{"formula": "film of stannite Cu2CdGeTe4 (001) on tetragonal Cu2CdSiTe4 (001)", "xc": "r2SCAN+rVV10", "work of separation [J/m²]": 0.904, "shortest distance across [Å]": 2.55, "interface dipole [eV]": 0.131}
{"formula": "HfMoO4", "sg": "Cmmm", "case": "(100)-oriented surface, 13.4 Å thick film", "xc": "r2SCAN+rVV10", "remark": "doubtful: it includes the strain energy of another functional's geometry", "surface energy [J/m2]": 1.42}